First-principles data

Q: What does N12 give for Hg3Se2Te (P31m, no. 157)?
A: The volume of the unit cell (Z = 2) is 378.2 Å³ and the volume per atom is 31.52 Å³.

Q: What does EAM (force field) give for L10 FeNi?
A: The volume of the conventional unit cell is 22.67 Å³ and the number of formula units Z is 1.

Q: What does MACE-MPA-0 (machine-learned potential) give for BaThSb2 (R-3m, no. 166)?
A: The unit cell volume (hexagonal axes) is 456.6 Å³ and the number of formula units Z is 3.

Task: estimate the PET-OMat-S+D3(BJ) (machine-learned potential) result for BiSb3Se3Te3 (Cm, no. 8).
Answer: unit cell volume (Z = 2) 590.9 Å³ and volume per atom 29.55 Å³

Q: What does DFT-r2SCAN give for HfSnO4 (P2/c, no. 13)?
A: The cell volume (12 atoms) is 145.1 Å³.

Q: What does MACE-MPA-0 (machine-learned potential) give for manganese selenide (MnSe) (I-4m2, no. 119) (remark: doubtful)?
A: The unit cell volume (Z = 2) is 107.2 Å³.

Task: estimate the DFT-PBEsol result for InGa2Al2P5 (Imm2, no. 44).
Answer: unit cell volume (20 atoms) 424.7 Å³ and volume per atom 21.23 Å³

Task: estimate the DFT-r2SCAN result for SrPbGeO4 (P2_12_12_1, no. 19).
Answer: unit-cell volume 438.5 Å³ and number of atoms in the cell 28

Q: What does DFT-r2SCAN give for Y2BC2 (I4/mmm, no. 139)?
A: The unit cell volume (Z = 2) is 144.6 Å³ and the volume per atom is 14.46 Å³.

Q: What does r²SCAN+rVV10 give for HgTe2 (P3_221, no. 154)?
A: The volume of the conventional unit cell is 291.7 Å³ and the number of formula units Z is 3.

Task: estimate the DFT-r2SCAN result for Os3IrB4 (P-6m2, no. 187).
Answer: unit cell volume 83.20 Å³, number of formula units Z 1 and volume per atom 10.40 Å³

Q: What does r²SCAN+rVV10 give for Pb(SeO3)2 (P-3, no. 147)?
A: The unit cell volume (9 atoms) is 135.6 Å³.

Q: What does DFT-PBEsol give for Pb3ZnSeTe3 (P3m1, no. 156)?
A: The volume of the conventional unit cell is 302.0 Å³ and the number of atoms in the cell is 8.

Q: What does rev-vdW-DF2 give for lead selenide (PbSe) (Cmcm, no. 63)?
A: The cell volume (8 atoms) is 229.6 Å³.

Task: estimate the DFT-r2SCAN result for LiVF6 (C2/m) (remark: doubtful: two programs disagree under PBEsol).
Answer: volume of the unit cell 202.4 Å³ and number of atoms in the cell 16

Task: estimate the DFT-PBE result for Hf2Ti2CN3 (R-3m, no. 166).
Answer: unit cell volume (hexagonal axes) 261.6 Å³ and number of formula units Z 3

Task: estimate the DFT-r2SCAN result for BaFe2N2 (Pmmn).
Answer: cell volume V 156.3 Å³ and number of atoms in the cell 10

Q: What does DFT-PBEsol give for Sr2ZrTiO6 (I4/m, no. 87)?
A: The cell volume V is 253.6 Å³ and the number of formula units Z is 2.

Q: What does DFT-r2SCAN give for SrYGa3O7 (Cmm2, no. 35)?
A: The unit cell volume (48 atoms) is 659.0 Å³ and the volume per atom is 13.73 Å³.

Q: What does r²SCAN+rVV10 give for TlErTe2 (R-3m, no. 166)?
A: The unit-cell volume (hexagonal axes) is 401.4 Å³, the number of atoms in the cell is 12 and the volume per atom is 33.45 Å³.

Task: estimate the vdW-DF2 result for Ta2Re4Mo (C2/m, no. 12).
Answer: unit cell volume (14 atoms) 235.3 Å³

Q: What does DFT-PBEsol give for yttrium gallium garnet (Y3Ga5O12) (Ia-3d, no. 230)?
A: The unit cell volume (160 atoms) is 1843 Å³.

Task: estimate the DFT-r2SCAN result for calcium magnesium tungstate (Ca2MgWO6) (P2_1/c, no. 14).
Answer: unit cell volume (20 atoms) 231.2 Å³

Task: estimate the DFT (LDA) result for PbHgTe2 (R-3m, no. 166).
Answer: cell volume (hexagonal axes) 347.5 Å³, number of formula units Z 3 and volume per atom 28.95 Å³

Task: estimate the HSE06+D3 result for Cu3SF (Pbcm, no. 57).
Answer: volume of the conventional unit cell (40 atoms) 529.2 Å³ and volume per atom 13.23 Å³

Task: estimate the DFT-PBEsol result for ordered MgS0.8Se0.2 (Cm, no. 8).
Answer: unit-cell volume 464.1 Å³ and number of atoms in the cell 20

Task: estimate the DFT-r2SCAN result for thallium metaborate (TlBO2) (R-3c, no. 167).
Answer: unit cell volume (hexagonal axes) 1128 Å³ and number of formula units Z 18

Q: What does DFT-PBEsol give for AgCuSn2 (P-3m1, no. 164)?
A: The cell volume V (Z = 1) is 81.30 Å³ and the volume per atom is 20.32 Å³.

Q: What does r²SCAN+rVV10 give for Ba2As2Se5 (P2_1, no. 4)?
A: The unit cell volume is 1049 Å³ and the number of formula units Z is 4.

Task: estimate the DFT-r2SCAN result for columbite copper niobate.
Answer: volume of the unit cell 407.9 Å³ and number of atoms in the cell 36

Task: estimate the DFT-r2SCAN result for NbIr2Al3 (P4/mmm, no. 123).
Answer: unit cell volume 86.92 Å³, number of formula units Z 1 and volume per atom 14.49 Å³

Q: What does DFT-r2SCAN give for Sc6TeO12 (R-3)?
A: The cell volume V (hexagonal axes, 57 atoms) is 647.7 Å³ and the volume per atom is 11.36 Å³.